Computed values

At the r2SCAN meta-GGA level, ScZrSnC [P63mc] shows a Sc 3d projected DOS at the Fermi level (states/eV per Sc atom) of 0.32, a Zr 4d projected DOS at the Fermi level (states/eV per Zr atom) of 0.44, a Sn 5s projected DOS at the Fermi level (states/eV per Sn atom) of 0.018, a Sn 5p projected DOS at the Fermi level (states/eV per Sn atom) of 0.13 and a C 2p projected DOS at the Fermi level (states/eV per C atom) of 0.041.